Calculated properties

Q: What does r2SCAN give for monoclinic RuZr5 (C2/m)?
A: The CIELAB lightness L* is 79, the CIE 1976 a* coordinate is 0.00, the b* is 1 and the C* (CIELAB color) is 1.

Task: estimate the r2SCAN result for monoclinic In5Rh2Y4 (P2/m).
Answer: E_f -0.70 eV per atom

Task: estimate the r2SCAN+U shifted to the HSE06 gap result for MnCr2O4 (Fd-3m).
Answer: threshold energy for direct absorption of 10 per micrometer 4.57 eV, α_dir(589 nm) 0.00 per μm and photovoltaic efficiency limit of a 0.5 μm film from direct optical transitions 0.0 %

Q: What does r2SCAN give for monoclinic C4Na2O8Sn (C2/c)?
A: The ε(0) is 8.1.

Q: What does r2SCAN+rVV10 give for tetragonal Br7Hg2K2Rb (I4/mmm)?
A: The energy above the convex hull is 58 meV per atom, the cohesive energy per atom is 2.44 eV per atom, the ρ_calc is 4.53 g cm⁻³ and the formation enthalpy with spin-orbit coupling is -1.224 eV per atom.

Q: What does r2SCAN+U give for CrGeSbO6 (P42nm)?
A: The antimony 5s occupation number per atom is 0.7, the normalized first moment of the occupied Sb 5s projected density of states about the VBM is -9.06 eV, the antimony 5p occupation number per atom is 1.1, the normalized first moment of the occupied Sb 5p projected density of states about the VBM is -5.68 eV, the oxygen 2p occupation number per atom is 5.0 and the normalized first moment of the occupied O 2p projected density of states about the VBM is -3.58 eV.

Q: What does r2SCAN+U give for double perovskite Ba2MoNiO6?
A: The ρ_calc is 6.64 g cm⁻³ and the ΔE vs. competing phases is -23 meV per atom.

Task: estimate the r2SCAN+rVV10 result for triclinic C4H6CdClN2O4P (P-1).
Answer: average Bader volume of Cd 15.5 Å3, average Bader volume of C 9.2 Å3, average Bader volume of P 3.4 Å3, average Bader volume of O 18.0 Å3, average Bader volume of N 13.9 Å3 and average Bader volume of H 3.3 Å3

Task: estimate the r2SCAN result for tetragonal CrMo2W (P4/mmm).
Answer: maximum ρλ over the transport axes 10.8 ×10⁻¹⁶ Ω m² and spin polarization of the current -26 %

Q: What does PBEsol give for monoclinic Al2N4ScY (C2/m)?
A: The E_f is -1.49 eV per atom.

Task: estimate the r2SCAN result for tetragonal Ba2InRh4Sn3 (P-4m2).
Answer: ε_2^inter(0.5 eV) 70, ε_2^inter(0.75 eV) 51, ε_2^inter(1 eV) 38, ε_2^inter(1.25 eV) 25, ε_2^inter(1.5 eV) 17 and ε_2^inter(2 eV) 17

Task: estimate the r2SCAN result for TiCrRuSi (F-43m).
Answer: mean atomic volume 13.2 Å3/atom

Q: What does BLYP give for tetragonal Na2O4PTl (I-42m) (remark: doubtful)?
A: The harmonic average of the effective mass of holes over crystal directions is 0.937 m_0.

Task: estimate the r2SCAN+SOC result for n-type conduction in monoclinic O3S (P21/c).
Answer: thermopower at 300 K for a doping level of 1e+18 cm⁻³ -466 uV/K, thermopower at 300 K for a doping level of 1e+19 cm⁻³ -271 uV/K and thermopower at 300 K for a doping level of 1e+20 cm⁻³ -104 uV/K

Task: estimate the MS-PBEl result for trigonal AuPt2Sr6 (P-31m) (-1.2% (0001) biaxial strain) (remark: doubtful: the k-mesh, or the interpolation on it, may be too coarse).
Answer: D(E) averaged from about 0.2 eV below to about 0.2 eV above E_F 0.524 states/eV per atom

Task: estimate the r2SCAN result for hexagonal BaCu2Rh3 (P6/mmm).
Answer: mean atomic volume 17.4 Å3/atom

Task: estimate the r2SCAN+rVV10 with HSE06 band edges result for S-site O in hexagonal HfS2 (P63/mmc) (optimal growth conditions for forming the defect).
Answer: ΔH_f (E_F = E_VBM + E_g/2) 0.58 eV

Q: What does r2SCAN give for tetragonal CrCuRh6 (P4/mmm)?
A: The magnetization M is 0.00 Bohr magnetons per atom.

Task: estimate the r2SCAN+U result for the (100) surface of NiSiO3 (C2/c).
Answer: surface energy σ 1.30 J/m²

Q: What does v2-sregTM give for orthorhombic S8TiV2W (Pmm2)?
A: The D(E) averaged from about 0.4 eV below to about 0.4 eV above E_F is 0.426 states/eV per atom, the degree of spin polarisation around E_F is 22.31 % and the largest single-site spin moment (m_max) is 0.805 Bohr magnetons.

Task: estimate the TASK result for LiNbO3-type LiO3Ta (remark: doubtful).
Answer: harmonic average of the effective mass of holes over crystal directions 3.476 m_0

Task: estimate the r2SCAN result for tetragonal Cu4Mo (I4/m) (keeping the MoNi4 lattice).
Answer: ρ_ph(300 K) in the ab plane 48.68 μΩ-cm, phonon contribution to the c-axis resistivity at 300 K 32.97 μΩ-cm, e-ph coupling constant 0.443 and electron mean free path (EMFP) at 300 K 3.021 nm

Q: What does r2SCAN+U give for orthorhombic Cr3O8 (Pnnm)?
A: The energy above the convex hull is 54 meV per atom and the ρ_calc is 3.08 g cm⁻³.

Task: estimate the AM05 result for In2BNP2 (Cm) (-1.5% uniaxial strain along [001]).
Answer: D(E) averaged from about 0.2 eV below to about 0.2 eV above E_F 0.041 states/eV per atom